At the r2SCAN meta-GGA level, I on O's site in amorphous Ta2O5 (mean over sites, Fermi level at the valence band's top, against solid I2 and O2 molecules) (remark: the same calculation in HSE06 failed its lab check; a learned potential made the glass) shows an E_form for charge state +1 of 2.34 eV, an E_form for charge state 0 of 5.86 eV and an E_form for charge state -1 of 9.36 eV.

At the r2SCAN meta-GGA level, Rh substituting for Al (Rh_{Al}) in amorphous Al2O3 (Δμ_Rh = Δμ_Al = 0 (each vs its fcc crystal), E_F − E_VBM = 0, site average) (remark: the same calculation in HSE06 failed its lab check; a learned potential made the glass) shows an E_form for charge state +1 of 6.79 eV, an E_form for charge state 0 of 7.49 eV, an E_form for charge state -1 of 9.87 eV and an E_form for charge state -2 of 13.68 eV.

At the r2SCAN meta-GGA level, Gd substituting for Hf (Gd_{Hf}) in amorphous HfO2 (average over sites, Fermi level at the valence band maximum, relative to Gd and Hf metals, both hcp) (remark: the same calculation in HSE06 failed its lab check; a learned potential made the glass) shows an E_form for charge state 0 of 2.64 eV and an E_form for charge state -1 of 3.18 eV.

At the r2SCAN meta-GGA level, P substituting for Sn (P_{Sn}) in amorphous SnO2 (site average, Fermi energy at the valence band maximum, relative to black phosphorus and gray tin) (remark: the same calculation in HSE06 failed its lab check; a learned potential made the glass; only 2 of 6 sites gave a value) shows an E_form for charge state -1 of 1.52 eV.

At the HSE06 hybrid DFT level, H at an interstitial site (H_{i}) in amorphous Hf2Si2N2O5 (site-averaged, E_F at the VBM, chemical potential referenced to molecular H2) (remark: this method failed its lab check in oxides; a learned potential made the glass; the carrier often lies away from the defect) shows an E_form for charge state 0 of 1.17 eV.

According to r2SCAN meta-GGA, Eu substituting for Ti (Eu_{Ti}) in amorphous TiO2 (mean over sites, Fermi level at the valence band's top, against distorted bcc Eu and ω-Ti) (remark: the same calculation in HSE06 failed its lab check; a learned potential made the glass) has an E_form for charge state 0 of 2.89 eV, an E_form for charge state -1 of 3.32 eV and an E_form for charge state -2 of 5.70 eV.